First-principles data

Cd4SeTe3 (space group P-4m2) by r²SCAN => unit cell volume 268.5 Å³, number of formula units Z 1, volume per atom 33.56 Å³
Al$_{2}$CuPd$_{6}$ (space group Fmmm) by HSE => unit cell volume 510.5 Å³, number of formula units Z 4, volume per atom 14.18 Å³